Calculated properties

r2SCAN+rVV10 predicts that an Ir3Se8(11-20) slab [R-3, No. 148] has a surface energy σ of 1.01 J/m^2. r²SCAN gives SrGa2Sn4 [Cmmm, No. 65] a color coordinate L* of 87, an a* coordinate in CIELAB color space of 0.00, a CIELAB b* (+ yellow, − blue) of 1 and a C* of 1. r2SCAN+rVV10 gives Sn4BiSbTe2 [P2/m, No. 10] an unscreened free-electron (Drude) plasma energy of 6.69 eV, an unscreened plasma energy (minimum over polarisation directions) of 6.18 eV, a lowest plasmon energy of 5.15 eV, a LSPR quality factor −ε′/ε″ (λ = 633 nm) of 0.61, a total solar absorptance of an opaque surface of 23 % and a VLT (10 nm film) of 12 %. r²SCAN predicts that La3Cu7Zn2 [R-3m, No. 166] has a volume per atom of 17.4 Å^3/atom. r²SCAN gives BaAgF4 [I4/mcm, No. 140] a formation energy relative to the convex hull of 0.0 meV atom⁻¹, a cohesive energy (E_coh) of 4.17 eV per atom and a crystallographic density Dx of 5.03 g/cm3. r²SCAN gives La5Sn2As [I4/mcm, No. 140] an average La Bader charge of 1.02 e, an average Sn Bader charge of -1.63 e and an average As Bader charge of -1.83 e. r²SCAN gives Sc2Ni2BiSb [Pm] a stiffness coefficient c11 of 194 GPa, a stiffness coefficient c12 of 65.6 GPa, a stiffness coefficient c13 of 57.4 GPa, a stiffness coefficient c22 of 195 GPa, a stiffness coefficient c23 of 57.6 GPa and a stiffness coefficient c33 of 202 GPa. r²SCAN predicts that a silver ditungstate(010) slab [P-1, No. 2] (terminated by a half-occupied layer of O, with O beneath) has an outward displacement of the outermost O atoms relative to the slab centre of 0.00 angstrom.